Calculated properties

Crystal  Symmetry  Method  Remark  Result
Sc(NO3)2(OH)·3H2O  P-1  r²SCAN+rVV10  -  C11 55.6 GPa; C12 15.5 GPa; C13 24.7 GPa; C22 23.9 GPa; C23 15.8 GPa; C33 49.2 GPa
silicon calcium aluminum oxynitride glass (Ca/(Si+Ca+Al) = 0.22, Al/(Si+Ca+Al) = 0.16, N/(N+O) = 0.59)  -  r²SCAN with HSE06's shift  a learned potential made the glass  computed Tauc-plot optical bandgap 4.966 eV; index of refraction at 633 nm 1.863
Si0.44Ca0.4Al0.16O1.52 glass  -  r²SCAN+rVV10  a learned potential made the glass  minimum thermal conductivity at 300 K (Cahill-Pohl model) 1.0 W/mK; Cahill-Pohl lower limit to the thermal conductivity at high T 1.2 W/mK; longitudinal acoustic (LA) sound velocity vLA 5.79 km s⁻¹; transverse elastic wave velocity 3.10 km s⁻¹
NbTi8  I4/mmm  r²SCAN  metallic, and in good metals electrons carry most of the heat  K/μ 3.72; longitudinal sound velocity 5.65 km s⁻¹; transverse acoustic velocity 2.51 km s⁻¹; Debye velocity 2.84 km s⁻¹; Debye temperature 326 K; glass limit of κ_lat 0.88 W/mK